DFT results

With r2SCAN + SOC, we obtain for p-type carriers in Na3VOS3 in Cmc21 a thermoelectric power (TEP) at 600 K with doping of 1e+18 per cubic centimetre of 739 μV/K, a thermoelectric power (TEP) at 600 K with doping of 1e+19 per cubic centimetre of 541 μV/K, a thermoelectric power (TEP) at 600 K with doping of 1e+20 per cubic centimetre of 344 μV/K and a thermoelectric power (TEP) at 600 K with doping of 1e+21 per cubic centimetre of 157 μV/K. With r2SCAN + SOC, we obtain for free carriers (electrons) in Sn2WO5 in P21/c a thermoelectric power (TEP) at 600 K with doping of 1e+18 per cubic centimetre of -669 μV/K, a thermoelectric power (TEP) at 600 K with doping of 1e+19 per cubic centimetre of -470 μV/K, a thermoelectric power (TEP) at 600 K with doping of 1e+20 per cubic centimetre of -273 μV/K and a thermoelectric power (TEP) at 600 K with doping of 1e+21 per cubic centimetre of -81 μV/K. Calculations on free carriers (electrons) in corundum-type Mg4Ta2O9 in P-3c1 with HSE06 + SOC yield a thermoelectric power (TEP) at 600 K with doping of 1e+18 per cubic centimetre of -631 μV/K, a thermoelectric power (TEP) at 600 K with doping of 1e+19 per cubic centimetre of -434 μV/K and a thermoelectric power (TEP) at 600 K with doping of 1e+20 per cubic centimetre of -242 μV/K. With r2SCAN + SOC, we obtain for free carriers (electrons) in gurimite (Ba3V2O8) a thermoelectric power (TEP) at 600 K with doping of 1e+18 per cubic centimetre of -764 μV/K, a thermoelectric power (TEP) at 600 K with doping of 1e+19 per cubic centimetre of -565 μV/K, a thermoelectric power (TEP) at 600 K with doping of 1e+20 per cubic centimetre of -367 μV/K and a thermoelectric power (TEP) at 600 K with doping of 1e+21 per cubic centimetre of -172 μV/K. Calculations on p-type carriers in Ca2Ga2Se2S3 in P-3m1 with HSE06 + SOC yield a thermoelectric power (TEP) at 600 K with doping of 1e+18 per cubic centimetre of 623 μV/K, a thermoelectric power (TEP) at 600 K with doping of 1e+19 per cubic centimetre of 426 μV/K, a thermoelectric power (TEP) at 600 K with doping of 1e+20 per cubic centimetre of 236 μV/K and a thermoelectric power (TEP) at 600 K with doping of 1e+21 per cubic centimetre of 68 μV/K. With HSE06 + SOC, we obtain for holes in CaLa2Ta2N6 in I4/mmm a thermoelectric power (TEP) at 600 K with doping of 1e+18 per cubic centimetre of 575 μV/K, a thermoelectric power (TEP) at 600 K with doping of 1e+19 per cubic centimetre of 382 μV/K, a thermoelectric power (TEP) at 600 K with doping of 1e+20 per cubic centimetre of 187 μV/K and a thermoelectric power (TEP) at 600 K with doping of 1e+21 per cubic centimetre of 63 μV/K. With r2SCAN + SOC, we obtain for p-type carriers in NaCuTiS3 in Pnma (remark: The undoped crystal's own electrons and holes change the coefficient by 10 μV/K or more up to 10¹⁸ per cm³ at 300 K, up to 10²⁰ at 600 K and up to 10²⁰ at 900 K, and the second set's often at heavier doping and lower temperature too. Those values hang on the gap, and on giving electrons and holes the same relaxation time. r2SCAN usually makes a gap too narrow. HSE06 gives these bands a gap of 0.96 eV) a thermoelectric power (TEP) at 600 K with doping of 1e+18 per cubic centimetre of 58 μV/K, a thermoelectric power (TEP) at 600 K with doping of 1e+19 per cubic centimetre of 128 μV/K, a thermoelectric power (TEP) at 600 K with doping of 1e+20 per cubic centimetre of 231 μV/K and a thermoelectric power (TEP) at 600 K with doping of 1e+21 per cubic centimetre of 65 μV/K. Calculations on p-type carriers in ordered CdTe0.75Se0.25 in P-43m with r2SCAN + SOC (remark: The undoped crystal's own electrons and holes change the coefficient by 10 μV/K or more up to 10¹⁸ per cm³ at 900 K, and the second set's often at heavier doping and lower temperature too. Those values hang on the gap, and on giving electrons and holes the same relaxation time. r2SCAN usually makes a gap too narrow. HSE06 gives these bands a gap of 1.17 eV) yield a thermoelectric power (TEP) at 600 K with doping of 1e+18 per cubic centimetre of 575 μV/K, a thermoelectric power (TEP) at 600 K with doping of 1e+19 per cubic centimetre of 378 μV/K, a thermoelectric power (TEP) at 600 K with doping of 1e+20 per cubic centimetre of 192 μV/K and a thermoelectric power (TEP) at 600 K with doping of 1e+21 per cubic centimetre of 70 μV/K. Calculations on p-type carriers in Ba3ZnON2 in P4/mmm with HSE06 + SOC yield a thermoelectric power (TEP) at 600 K with doping of 1e+18 per cubic centimetre of 696 μV/K, a thermoelectric power (TEP) at 600 K with doping of 1e+19 per cubic centimetre of 498 μV/K, a thermoelectric power (TEP) at 600 K with doping of 1e+20 per cubic centimetre of 309 μV/K and a thermoelectric power (TEP) at 600 K with doping of 1e+21 per cubic centimetre of 154 μV/K. Calculations on holes in strontianite (SrCO3) in Pnma with HSE06 + SOC yield a thermoelectric power (TEP) at 600 K with doping of 1e+18 per cubic centimetre of 771 μV/K, a thermoelectric power (TEP) at 600 K with doping of 1e+19 per cubic centimetre of 573 μV/K, a thermoelectric power (TEP) at 600 K with doping of 1e+20 per cubic centimetre of 375 μV/K and a thermoelectric power (TEP) at 600 K with doping of 1e+21 per cubic centimetre of 179 μV/K. Calculations on p-type carriers in ZrSnO4 in Cmmm with HSE06 + SOC yield a thermoelectric power (TEP) at 600 K with doping of 1e+18 per cubic centimetre of 656 μV/K, a thermoelectric power (TEP) at 600 K with doping of 1e+19 per cubic centimetre of 458 μV/K, a thermoelectric power (TEP) at 600 K with doping of 1e+20 per cubic centimetre of 265 μV/K and a thermoelectric power (TEP) at 600 K with doping of 1e+21 per cubic centimetre of 106 μV/K. Calculations on free carriers (electrons) in marcasite-type RuP2 with HSE06 + SOC yield a thermoelectric power (TEP) at 600 K with doping of 1e+18 per cubic centimetre of -596 μV/K, a thermoelectric power (TEP) at 600 K with doping of 1e+19 per cubic centimetre of -399 μV/K, a thermoelectric power (TEP) at 600 K with doping of 1e+20 per cubic centimetre of -209 μV/K and a thermoelectric power (TEP) at 600 K with doping of 1e+21 per cubic centimetre of -70 μV/K. With HSE06 + SOC, we obtain for electrons in Ga2TiO5 in Cmcm a thermoelectric power (TEP) at 600 K with doping of 1e+18 per cubic centimetre of -654 μV/K, a thermoelectric power (TEP) at 600 K with doping of 1e+19 per cubic centimetre of -457 μV/K, a thermoelectric power (TEP) at 600 K with doping of 1e+20 per cubic centimetre of -266 μV/K and a thermoelectric power (TEP) at 600 K with doping of 1e+21 per cubic centimetre of -123 μV/K. With HSE06, we obtain for p-type carriers in ErH3 in P-3c1 a thermoelectric power (TEP) at 600 K with doping of 1e+18 per cubic centimetre of 59 μV/K, a thermoelectric power (TEP) at 600 K with doping of 1e+19 per cubic centimetre of 192 μV/K and a thermoelectric power (TEP) at 600 K with doping of 1e+20 per cubic centimetre of 89 μV/K. Calculations on free carriers (electrons) in Sr(BH4)2 in Pbcn with r2SCAN + SOC yield a thermoelectric power (TEP) at 600 K with doping of 1e+18 per cubic centimetre of -674 μV/K, a thermoelectric power (TEP) at 600 K with doping of 1e+19 per cubic centimetre of -476 μV/K, a thermoelectric power (TEP) at 600 K with doping of 1e+20 per cubic centimetre of -283 μV/K and a thermoelectric power (TEP) at 600 K with doping of 1e+21 per cubic centimetre of -114 μV/K. With HSE06 + SOC, we obtain for p-type carriers in Na4P2S6 in C2/m a thermoelectric power (TEP) at 600 K with doping of 1e+18 per cubic centimetre of 701 μV/K, a thermoelectric power (TEP) at 600 K with doping of 1e+19 per cubic centimetre of 503 μV/K, a thermoelectric power (TEP) at 600 K with doping of 1e+20 per cubic centimetre of 306 μV/K and a thermoelectric power (TEP) at 600 K with doping of 1e+21 per cubic centimetre of 120 μV/K. Calculations on free carriers (electrons) in BiInTe3 in P21/m with r2SCAN + SOC (remark: The undoped crystal's own electrons and holes change the coefficient by 10 μV/K or more up to 10¹⁸ per cm³ at 300 K, up to 10¹⁹ at 600 K and up to 10²⁰ at 900 K, and the second set's often at heavier doping and lower temperature too. Those values hang on the gap, and on giving electrons and holes the same relaxation time. r2SCAN usually makes a gap too narrow. HSE06 gives these bands a gap of 0.24 eV) yield a thermoelectric power (TEP) at 600 K with doping of 1e+18 per cubic centimetre of -76 μV/K, a thermoelectric power (TEP) at 600 K with doping of 1e+19 per cubic centimetre of -110 μV/K and a thermoelectric power (TEP) at 600 K with doping of 1e+20 per cubic centimetre of -105 μV/K. With HSE06 + SOC, we obtain for p-type carriers in SnSiO3 in R-3 a thermoelectric power (TEP) at 600 K with doping of 1e+18 per cubic centimetre of 475 μV/K, a thermoelectric power (TEP) at 600 K with doping of 1e+19 per cubic centimetre of 280 μV/K and a thermoelectric power (TEP) at 600 K with doping of 1e+20 per cubic centimetre of 112 μV/K. With HSE06 + SOC, we obtain for p-type carriers in cristobalite-type BAsO4 a thermoelectric power (TEP) at 600 K with doping of 1e+18 per cubic centimetre of 848 μV/K, a thermoelectric power (TEP) at 600 K with doping of 1e+19 per cubic centimetre of 650 μV/K, a thermoelectric power (TEP) at 600 K with doping of 1e+20 per cubic centimetre of 452 μV/K and a thermoelectric power (TEP) at 600 K with doping of 1e+21 per cubic centimetre of 258 μV/K. With HSE06 + SOC, we obtain for free carriers (electrons) in SiO2 in Ibam a thermoelectric power (TEP) at 600 K with doping of 1e+18 per cubic centimetre of -495 μV/K, a thermoelectric power (TEP) at 600 K with doping of 1e+19 per cubic centimetre of -300 μV/K and a thermoelectric power (TEP) at 600 K with doping of 1e+20 per cubic centimetre of -125 μV/K. With HSE06, we obtain for free carriers (electrons) in TbAuSn in P63mc a thermoelectric power (TEP) at 600 K with doping of 1e+18 per cubic centimetre of -20 μV/K, a thermoelectric power (TEP) at 600 K with doping of 1e+19 per cubic centimetre of -20 μV/K, a thermoelectric power (TEP) at 600 K with doping of 1e+20 per cubic centimetre of -25 μV/K and a thermoelectric power (TEP) at 600 K with doping of 1e+21 per cubic centimetre of -41 μV/K. With r2SCAN + SOC, we obtain for electrons in Cd2OS in Cmc21 (remark: The undoped crystal's own electrons and holes change the coefficient by 10 μV/K or more up to 10¹⁸ per cm³ at 600 K and up to 10¹⁹ at 900 K, and the second set's often at heavier doping and lower temperature too. Those values hang on the gap, and on giving electrons and holes the same relaxation time. r2SCAN usually makes a gap too narrow. HSE06 gives these bands a gap of 1.06 eV) a thermoelectric power (TEP) at 600 K with doping of 1e+18 per cubic centimetre of -297 μV/K, a thermoelectric power (TEP) at 600 K with doping of 1e+19 per cubic centimetre of -147 μV/K and a thermoelectric power (TEP) at 600 K with doping of 1e+20 per cubic centimetre of -49 μV/K. Calculations on p-type carriers in ordered AlSb0.125As0.875 in F-43m with HSE06 + SOC yield a thermoelectric power (TEP) at 600 K with doping of 1e+18 per cubic centimetre of 572 μV/K, a thermoelectric power (TEP) at 600 K with doping of 1e+19 per cubic centimetre of 376 μV/K, a thermoelectric power (TEP) at 600 K with doping of 1e+20 per cubic centimetre of 194 μV/K and a thermoelectric power (TEP) at 600 K with doping of 1e+21 per cubic centimetre of 75 μV/K. Calculations on free carriers (electrons) in Sr3Pt2O6 in C2/c with r2SCAN + SOC (remark: The electrons are so heavy that they may hop rather than move in bands, which the calculation assumes) yield a thermoelectric power (TEP) at 600 K with doping of 1e+18 per cubic centimetre of -808 μV/K, a thermoelectric power (TEP) at 600 K with doping of 1e+19 per cubic centimetre of -610 μV/K, a thermoelectric power (TEP) at 600 K with doping of 1e+20 per cubic centimetre of -412 μV/K and a thermoelectric power (TEP) at 600 K with doping of 1e+21 per cubic centimetre of -212 μV/K. With HSE06 + SOC, we obtain for free carriers (electrons) in TlVO2(SO4)·3H2O in P21 a thermoelectric power (TEP) at 600 K with doping of 1e+18 per cubic centimetre of -785 μV/K, a thermoelectric power (TEP) at 600 K with doping of 1e+19 per cubic centimetre of -586 μV/K, a thermoelectric power (TEP) at 600 K with doping of 1e+20 per cubic centimetre of -388 μV/K and a thermoelectric power (TEP) at 600 K with doping of 1e+21 per cubic centimetre of -186 μV/K. Calculations on p-type carriers in BaSrMgP2 in Cmc21 with r2SCAN + SOC yield a thermoelectric power (TEP) at 600 K with doping of 1e+18 per cubic centimetre of 634 μV/K, a thermoelectric power (TEP) at 600 K with doping of 1e+19 per cubic centimetre of 437 μV/K, a thermoelectric power (TEP) at 600 K with doping of 1e+20 per cubic centimetre of 250 μV/K and a thermoelectric power (TEP) at 600 K with doping of 1e+21 per cubic centimetre of 96 μV/K. With r2SCAN + SOC, we obtain for p-type carriers in ordered CuIn0.5Al0.5Se2 in I-4 (remark: The undoped crystal's own electrons and holes change the coefficient by 10 μV/K or more up to 10¹⁸ per cm³ at 600 K and up to 10¹⁹ at 900 K, and the second set's often at heavier doping and lower temperature too. Those values, of which some even have their sign reversed, hang on the gap, and on giving electrons and holes the same relaxation time. r2SCAN usually makes a gap too narrow. HSE06 gives these bands a gap of 1.42 eV) a thermoelectric power (TEP) at 600 K with doping of 1e+18 per cubic centimetre of 687 μV/K, a thermoelectric power (TEP) at 600 K with doping of 1e+19 per cubic centimetre of 515 μV/K, a thermoelectric power (TEP) at 600 K with doping of 1e+20 per cubic centimetre of 321 μV/K and a thermoelectric power (TEP) at 600 K with doping of 1e+21 per cubic centimetre of 149 μV/K. Calculations on electrons in Bi12SnO20 in I23 with r2SCAN + SOC yield a thermoelectric power (TEP) at 600 K with doping of 1e+18 per cubic centimetre of -632 μV/K, a thermoelectric power (TEP) at 600 K with doping of 1e+19 per cubic centimetre of -434 μV/K, a thermoelectric power (TEP) at 600 K with doping of 1e+20 per cubic centimetre of -241 μV/K and a thermoelectric power (TEP) at 600 K with doping of 1e+21 per cubic centimetre of -78 μV/K. With HSE06 + SOC, we obtain for p-type carriers in ordered Sr0.5Ca0.5P in P-62m a thermoelectric power (TEP) at 600 K with doping of 1e+18 per cubic centimetre of 566 μV/K, a thermoelectric power (TEP) at 600 K with doping of 1e+19 per cubic centimetre of 370 μV/K, a thermoelectric power (TEP) at 600 K with doping of 1e+20 per cubic centimetre of 187 μV/K and a thermoelectric power (TEP) at 600 K with doping of 1e+21 per cubic centimetre of 59 μV/K. Calculations on holes in Al2CS in I-42d with HSE06 + SOC yield a thermoelectric power (TEP) at 600 K with doping of 1e+18 per cubic centimetre of 729 μV/K, a thermoelectric power (TEP) at 600 K with doping of 1e+19 per cubic centimetre of 531 μV/K, a thermoelectric power (TEP) at 600 K with doping of 1e+20 per cubic centimetre of 336 μV/K and a thermoelectric power (TEP) at 600 K with doping of 1e+21 per cubic centimetre of 163 μV/K. With HSE06 + SOC, we obtain for p-type carriers in BiSe2 in C2/m a thermoelectric power (TEP) at 600 K with doping of 1e+18 per cubic centimetre of 391 μV/K, a thermoelectric power (TEP) at 600 K with doping of 1e+19 per cubic centimetre of 436 μV/K, a thermoelectric power (TEP) at 600 K with doping of 1e+20 per cubic centimetre of 252 μV/K and a thermoelectric power (TEP) at 600 K with doping of 1e+21 per cubic centimetre of 92 μV/K. Calculations on p-type carriers in Li5Pt2H9 in I4/mcm with HSE06 + SOC yield a thermoelectric power (TEP) at 600 K with doping of 1e+18 per cubic centimetre of 628 μV/K, a thermoelectric power (TEP) at 600 K with doping of 1e+19 per cubic centimetre of 436 μV/K, a thermoelectric power (TEP) at 600 K with doping of 1e+20 per cubic centimetre of 239 μV/K and a thermoelectric power (TEP) at 600 K with doping of 1e+21 per cubic centimetre of 68 μV/K.